Calculations on cubic Rb2SF6 in #225 with hybrid DFT (HSE06) yield a calculated least direct gap of 5.19 eV.

Calculations on rhombohedral ZrNF in #166 with rev-vdW-DF2 yield a net magnetic moment of 0.00 μB/atom.

With r2SCAN+rVV10, we obtain for monoclinic UNbO4(OH)2 in #8 a density of 5.64 g/cm³, an energy above competing phases of 39 meV/atom and a cohesive energy of 6.00 eV/atom.

Calculations on cubic Gd2ZnIn in #225 with DFT (PBE) yield a density of 7.96 g/cm³, an energy above competing phases of 5 meV/atom, a cohesive energy of 3.13 eV/atom and a states at Fermi level of 0.62 per eV per atom.